First-principles data

When Na₃Pa₂NpSe₆ (C2/m) is calculated with r2SCAN+rVV10, the energy above hull is 20 meV/atom, the cohesive energy is 4.76 eV/atom, the states at Fermi level is 0.32 per eV per atom, the unenhanced Sommerfeld coefficient is 9.0 mJ/(mol K²), the density is 6.67 g/cm³ and the formation energy with spin-orbit coupling is -1.556 eV/atom.
When SrFeB (P4/nmm) is calculated with r2SCAN+rVV10, the energy above hull is 148 meV/atom, the cohesive energy is 4.47 eV/atom, the states at Fermi level is 0.49 per eV per atom, the unenhanced Sommerfeld coefficient is 3.45 mJ/(mol K²) and the density is 4.28 g/cm³.
When Sc₂WSi₂ (P4/mbm) is calculated with r2SCAN, the energy above hull is 84 meV/atom, the cohesive energy is 5.68 eV/atom, the states at Fermi level is 0.49 per eV per atom, the unenhanced Sommerfeld coefficient is 5.80 mJ/(mol K²), the density is 6.43 g/cm³ and the formation energy with spin-orbit coupling is -0.604 eV/atom.
When YBiO₃ (R3c) is calculated with r2SCAN, the vibrational entropy (50 K) is 14.5 J/(mol K), the vibrational entropy (100 K) is 40.0 J/(mol K), the vibrational entropy (200 K) is 89.0 J/(mol K), the vibrational entropy (298 K) is 128.0 J/(mol K), the vibrational entropy (600 K) is 207.5 J/(mol K) and the vibrational entropy (1000 K) is 269.0 J/(mol K).
We ran r2SCAN+rVV10 on amorphous B50Si50 oxynitride with 5% N (remark: a learned potential made the glass) and found that its vibrational entropy at 300 K is 1.66 k_B per atom and its zero-point energy is 117 meV/atom.
When Y₂Cr₂C₃ (C2/m) is calculated with PBEsol+DMFT, the electronic heat capacity coefficient γ is 13.265 mJ/(mol K²).
We ran r2SCAN on Zr₂Sn (I4/mmm) and found that its entropy at 298.15 K is 108.36 J/(mol K).
We ran r2SCAN on PdAu₂Sn₄ (C2/m) and found that its energy above hull is 0.0 meV/atom, its cohesive energy is 3.66 eV/atom, its states at Fermi level is 0.33 per eV per atom, its unenhanced Sommerfeld coefficient is 5.46 mJ/(mol K²), its density is 10.04 g/cm³ and its formation energy with spin-orbit coupling is -0.238 eV/atom.